Simulation summary

Formula & Symmetry & System & Theory & Remark & Result \\
\hline
monoclinic HgCdO$_2$ & #12 & Hg monovacancy, in equilibrium with the host's decomposition products & r2SCAN with HSE06 band edges & The perfect crystal gains by a distortion that a defect or a carrier set off in another calculation, so it is probably unstable at 0 K, and these numbers are for the undistorted form & defect formation energy ΔH$_D$,q (q = +2, E$_F$ = E$_V$) 0.56 eV; defect formation energy ΔH$_D$,q (q = +1, E$_F$ = E$_V$) 1.07 eV; defect formation energy ΔH$_D$,q (q = 0, E$_F$ = E$_V$) 2.71 eV; defect formation energy ΔH$_D$,q (q = -2, E$_F$ = E$_V$) 6.10 eV \\
La3YSi8 & P-4m2 & spin-orbit: if heavy & r2SCAN with the coupling to phonons & - & r2SCAN electronic specific heat coefficient γ, including any spin-orbit correction 20.03 mJ/(mol K²) \\
LiZn2GaO4 & I-42m & - & HSE06 & - & minimum optical phonon frequency ω$_{min}$ at the Γ point (imaginary modes negative) 159.0 cm-1 \\
monoclinic Li$_5$Mn$_2$P$_3$O$_6$ & #3 & - & HSE06 & - & theoretical E$_g$ (direct) 1.34 eV; crystal density 2.76 g/cm³; decomposition energy ΔE$_d$ (compound minus competing phases) 57 meV per atom \\
monoclinic Na$_3$CrTi$_2$Te$_6$ & #12 & - & r2SCAN+rVV10 & - & magnetic moment on the chromium atom 3.25 μ_B; magnetic moment on the titanium atom 0.91 μ_B \\
monoclinic BiMnS$_2$Br & #12 & - & r²SCAN & - & elastic stiffness constant C$_{46}$ 7.2 GPa \\
hexagonal Sr$_6$GaN$_5$ & #193 & - & r²SCAN & - & static k value 14.4 \\
monoclinic La$_8$Al$_2$Ge & #12 & (001) face, 6.7 Å thin film & HISS & - & theoretical bandgap 0.00 eV \\
orthorhombic Hf$_2$CuN & #63 & neutral N monovacancy & PBEsol & - & M$_{tot}$(with vacancy) − M$_{tot}$(pristine) 0.00 μ_B \\
monoclinic C$_{16}$H$_{13}$Br$_2$ClN$_2$O$_3$ & #4 & - & r2SCAN+rVV10 & - & distance to the convex hull 295 meV per atom; energy of cohesion 4.94 eV atom⁻¹; crystal density 1.90 g/cm³ \\
defect chalcopyrite HgGa2S4 & I-4 & - & r²SCAN & - & maximum e$_{33}$ over all directions 0.39 C/m2; longitudinal piezoelectric d constant maximised over direction 6.5 pC/N; largest piezoelectric shear constant d 12.0 pC/N; hydrostatic piezoelectric strain coefficient (magnitude) 0.0 pC/N; maximum longitudinal piezoelectric voltage coefficient 63.1 mV m/N; maximum k_t² 1.8 % \\
cubic Ni$_4$TiGeO$_8$ & #216 & for T = 600 K & r2SCAN+U & - & cutoff frequency for 50% of the phonon heat transport in 100 nm grains 107 cm-1; cutoff frequency for 90% of the phonon heat transport in 100 nm grains 227 cm-1 \\